Calculated properties

We ran r2SCAN on BaCO3 in Pmmn and found that its cell volume (Z = 2) is 133.0 Å³. When LiMn$_{5}$O$_{6}$ in P31m, trigonal is calculated with r2SCAN+U, the cell volume V (Z = 1) is 151.9 Å³. When Ag$_{2}$GeSiS$_{4}$ in Fmm2, orthorhombic is calculated with HSE06, the cell volume V is 695.7 Å³ and the number of atoms in the cell is 32. We ran GFN1-xTB (tight binding) on InAl$_{2}$P$_{3}$ in P3m1, trigonal and found that its unit cell volume is 277.1 Å³, its number of formula units Z is 2 and its volume per atom is 23.09 Å³. When Na6ZnSn2 in C2/m is calculated with PBEsol, the unit cell volume is 495.3 Å³, the number of atoms in the cell is 18 and the volume per atom is 27.52 Å³. When Zr$_{3}$CrIn$_{2}$C$_{2}$ in P3m1, trigonal is calculated with PBEsol, the cell volume V (Z = 1) is 132.6 Å³. When ZrTaAlC in P$\bar{3}$m1, trigonal is calculated with PBE, the cell volume V (Z = 2) is 126.6 Å³. We ran r2SCAN+rVV10 on MgHgBeS3 in Imm2 and found that its unit cell volume is 245.1 Å³ and its number of atoms in the cell is 12. When Sr3YAlNb4SiO14 in P21 is calculated with r2SCAN, the volume of the conventional unit cell is 631.7 Å³ and the number of formula units Z is 2. We ran r2SCAN on kesterite-type copper zinc germanium sulfide and found that its cell volume is 296.5 Å³ and its number of formula units Z is 2. We ran r2SCAN-L on ReAlSi in P4/nmm and found that its cell volume (Z = 2) is 81.26 Å³. We ran PBEsol on Ag$_{5}$SbS$_{4}$ in Cmc2$_{1}$, orthorhombic and found that its unit-cell volume is 798.6 Å³ and its number of atoms in the cell is 40.